Simulation summary

monoclinic barium carbonate in P2₁/m by MACE-MPA-0 (machine-learned potential) => unit cell volume 165.6 Å³, number of formula units Z 2, volume per atom 16.56 Å³
Hf9Os3IrSi in P63/mmc by DFT (r2SCAN) => unit cell volume (Z = 2) 532.3 Å³
HfZr2CN2 in I4mm by MACE-MPA-0 (machine-learned potential) => unit cell volume 146.8 Å³, number of atoms in the cell 12
orthorhombic NaNi₃₄Zn₂₃GaGe₅ in Amm2 by DFT (r2SCAN) => unit cell volume 1496 Å³, number of atoms in the cell 128
orthorhombic BaGd₂ZnO₅ in Pnma by HSE06+D3 => unit cell volume (36 atoms) 498.2 Å³, volume per atom 13.84 Å³
WTiSiGe in Pmm2 by DFT (PBEsol) => unit cell volume 119.6 Å³, number of formula units Z 2
cubic YZrZn₂ in Fm3̄m by r2SCAN+D3(BJ)-ATM => unit cell volume (16 atoms) 321.3 Å³
triclinic Hf₄AgZnAlGa₅ in P1̄ by DFT (PBEsol) => unit cell volume (12 atoms) 200.1 Å³, volume per atom 16.67 Å³
Sr2In2AlPb in P3m1 by DFT-LDA => unit cell volume 167.9 Å³, number of atoms in the cell 6, volume per atom 27.99 Å³
PON in Cc by DFT (PBEsol) => unit cell volume 152.3 Å³, number of atoms in the cell 12
monoclinic Ge₃SnO₈ in P2/m by DFT (r2SCAN) => unit cell volume 120.2 Å³, number of formula units Z 1, volume per atom 10.02 Å³
orthorhombic CsRbHgGeSe₄ in I222 by SCAN+rVV10 => unit cell volume (16 atoms) 491.6 Å³
orthorhombic CsCaInS₃ in Pnma by vdW-DF3-opt2 => unit cell volume (24 atoms) 681.1 Å³
triclinic VO[BO₂(OH)₂] in P1̄ by r2SCAN+U+rVV10 => unit cell volume (36 atoms) 364.0 Å³
ScGa2N3 in P3m1 by PET-OMat-S (machine-learned potential) => unit cell volume (6 atoms) 76.51 Å³, volume per atom 12.75 Å³
Co5SbO8 in R-3m by PBE+U => unit cell volume (hexagonal axes) 472.1 Å³, number of atoms in the cell 42, volume per atom 11.24 Å³
olivine manganic phosphate by DFT (r2SCAN) => unit cell volume 275.5 Å³, number of formula units Z 4, volume per atom 11.48 Å³
orthorhombic YScSe₃ in Cmcm by r2SCAN+D4 => unit cell volume (Z = 4) 468.8 Å³
tetragonal Cs₂ZrI₅Br in I4mm by r2SCAN+rVV10 => unit cell volume (Z = 2) 759.4 Å³
CsSnCl₂Br perovskite in P4/mmm by PET-OMAD-S (machine-learned potential) => unit cell volume (5 atoms) 174.8 Å³, volume per atom 34.95 Å³
rhombohedral La₂MnVO₆ in R3̄ by DFT (PBE) => unit cell volume (hexagonal axes, Z = 3) 372.5 Å³, volume per atom 12.42 Å³
ThCr2Si2-type SrRh₂As₂ by DFT (r2SCAN) => unit cell volume 199.5 Å³, number of atoms in the cell 10
triclinic C₁₃H₉Cl₂NO₃S in P1̄ by r2SCAN+rVV10 => unit cell volume (Z = 2) 651.3 Å³
tetragonal Co₂Ni₃Si₁₀ in I4/mmm by MACE-MPA-0 (machine-learned potential) => unit cell volume 396.2 Å³, number of atoms in the cell 30
orthorhombic PbZnO₂ in Pbca by DFT (r2SCAN) => unit cell volume (64 atoms) 976.6 Å³
monoclinic Si₃GeSn₂ in Cm by DFT (PBEsol) => unit cell volume (Z = 2) 295.2 Å³
tetragonal ZrVAg in P4/nmm by hybrid DFT (HSE06) => unit cell volume 107.3 Å³, number of atoms in the cell 6, volume per atom 17.89 Å³
ZrPdSn in F-43m by DFT (r2SCAN) => unit cell volume 257.4 Å³, number of atoms in the cell 12
rhombohedral Ba₂Ni in R3̄m by HISS => unit cell volume (hexagonal axes, Z = 3) 397.3 Å³
TlAgBi2SnSe2S3 in R3m by r2SCAN+rVV10 => unit cell volume (hexagonal axes, Z = 3) 760.5 Å³
Ti2CS2 in I4/mmm by DFT-LDA (remark: doubtful: it relaxed to a cell whose proportions differ from the given one's by over 8%) => unit cell volume (Z = 2) 160.0 Å³
hexagonal LaPt₄B in P6/mmm by DFT (r2SCAN) => unit cell volume 200.6 Å³, number of formula units Z 2